Calculated properties

Formula  Space group  Method  11 component of the elastic stiffness tensor in Voigt notation [GPa]  12 component of the elastic stiffness tensor in Voigt notation [GPa]  13 component of the elastic stiffness tensor in Voigt notation [GPa]  33 component of the elastic stiffness tensor in Voigt notation [GPa]  44 component of the elastic stiffness tensor in Voigt notation [GPa]  14 component of the elastic stiffness tensor in Voigt notation [GPa]
CaCN₂  R-3m, rhombohedral  r2SCAN meta-GGA  105  38.2  56.1  217  5.7  -3.4